Computed values

Q: What does DFT-r2SCAN give for orthorhombic Ti₅MnCo₆ [Cmmm]?
A: The m(Mn) is 3.58 μ_B.

Task: estimate the DFT-r2SCAN result for Ti2Co2Sn [R-3m].
Answer: m(Ti) -0.54 μ_B, m(Co) 1.38 μ_B and m(Sn) 0.03 μ_B

Q: What does r²SCAN+U+rVV10 give for trigonal Ni₃Si₂O₅(OH)₄ [P31m]?
A: The m(Ni) is 1.71 μ_B.

Task: estimate the DFT-r2SCAN result for tetragonal Fe₄Co₄Ni₅ [I4/m].
Answer: m(Fe) 3.04 μ_B and m(Co) 1.90 μ_B

Task: estimate the DFT-r2SCAN result for KLi6PtO6 [R-3m].
Answer: m(Pt) 0.35 μ_B and m(O) 0.08 μ_B

Q: What does DFT-r2SCAN give for cubic Bi₁₂NiO₂₀ [I23]?
A: The m(Ni) is 1.96 μ_B.

Q: What does r²SCAN+rVV10 give for triclinic C₉H₁₂CuN₄O₆ [P1̄]?
A: The m(Cu) is 0.68 μ_B.

Task: estimate the r²SCAN+U result for triclinic Na₂CoU₂(C₂O₄)₆·4H₂O [P1̄].
Answer: m(Co) 2.65 μ_B and m(U) 1.75 μ_B

Task: estimate the DFT-r2SCAN result for rhombohedral Tl₆RuO₆ [R3̄].
Answer: m(Ru) 1.16 μ_B and m(O) 0.05 μ_B

Task: estimate the DFT-r2SCAN result for cubic TiCoNiIn [F4̄3m].
Answer: m(Co) 1.53 μ_B and m(Ni) 0.54 μ_B

Q: What does r²SCAN+U give for monoclinic K₂NiZr₂F₁₂·6H₂O [P2₁/c]?
A: The m(Ni) is 1.74 μ_B.

Task: estimate the DFT-r2SCAN result for orthorhombic SrYRh₆B₄ [Pmmm].
Answer: m(Y) 0.12 μ_B